Simulation summary

HSEsol gives Hf3NbAl2 (space group No. 12) a cell volume V of 224.8 Å³ and a number of formula units Z of 2. GGA-PBE predicts that moissanite-6H (carborundum) has a conventional cell volume of 126.6 Å³ and a number of formula units Z of 6. r2SCANh gives olivine dimagnesium silicate a conventional cell volume (Z = 4) of 287.0 Å³. rev-vdW-DF2 predicts that NbSeI (space group No. 216) has a unit cell volume of 1260 Å³, a number of atoms in the cell of 48 and a volume per atom of 26.25 Å³. rev-vdW-DF2 predicts that β-gallium monosulfide (space group No. 194) has a unit cell volume (Z = 4) of 174.5 Å³. r2SCAN+rVV10 predicts that Ag2InAlTe4 (space group No. 82) has a unit cell volume of 509.0 Å³ and a number of atoms in the cell of 16. SevenNet-l3i5 (machine-learned potential) gives ZrSnS4 (space group No. 7) a volume of the conventional unit cell (12 atoms) of 254.4 Å³ and a volume per atom of 21.20 Å³. PBE+D3(BJ) gives W2S3Te (space group No. 44) a cell volume (24 atoms) of 464.3 Å³. r²SCAN gives TaNi3Al2 (space group No. 65) a unit cell volume (Z = 2) of 152.6 Å³. r2SCANh gives Al32Ge16SeS15 (space group No. 81) a volume of the unit cell of 1402 Å³ and a number of atoms in the cell of 64. r²SCAN gives CaPtSi (space group P213) a unit cell volume (12 atoms) of 254.9 Å³. GGA-PBEsol gives Pb2ZrTiO6 (lead zirconate titanate 50/50) (space group No. 25) a unit cell volume (10 atoms) of 135.8 Å³. GGA-PBE gives Zr6CO (space group No. 149) a unit cell volume of 149.5 Å³, a number of atoms in the cell of 8 and a volume per atom of 18.68 Å³. r²SCAN gives Cs2BO3 (space group No. 194) a volume of the conventional unit cell of 272.6 Å³ and a number of formula units Z of 2. r²SCAN predicts that Rb3K2TlF6 (space group No. 12) has a unit-cell volume (Z = 2) of 505.0 Å³ and a volume per atom of 21.04 Å³. BEEF-vdW predicts that Mg3PdGa (space group Pmmn) (remark: doubtful: it relaxed to a cell whose proportions differ from the given one's by over 8%) has a cell volume of 194.6 Å³, a number of formula units Z of 2 and a volume per atom of 19.46 Å³.